Calculated properties

AlLa2Te6Y (Cmc21), temperature: 300; Boltzmann equation in r2SCAN+rVV10; directionally averaged lattice thermal conductivity κ_L at 300 K from the r2SCAN phonon BTE: 1.32 W m⁻¹ K⁻¹; lowest directional κ_L at 300 K (r2SCAN, phonon BTE): 1.14 W m⁻¹ K⁻¹; highest-to-lowest directional ratio of lattice thermal conductivity κ_l at 300 K obtained by solving the BTE with r2SCAN force constants: 1.26; mean relative spectral width of the phonon modes at 300 K from Boltzmann transport theory at the r²SCAN level: 1.39 %; Wigner coherence term as a fraction of the total lattice thermal conductivity at 300 K (r2SCAN, Boltzmann transport): 9.37 %